Ac1 Cl4 Eu1 (No. 15) / HSE06 / calculated energy band gap: 0.00 eV
YGaSiGe (P4/mmm) / r2SCAN / formation enthalpy: -0.36 eV atom⁻¹